Sc2GeS5 (P-1); a learned potential, quasi-harmonic to first order, on a structure that the potential relaxed and DFT didn't; αL (directional avg., 300 K, ML potential): 8.4 ppm/K; average linear CTE (300–1000 K, MLIP): 9.2 ppm/K; Grüneisen parameter γ at room temperature (MLIP): 0.92; αV KT (300 K, ML potential): 1.58 MPa/K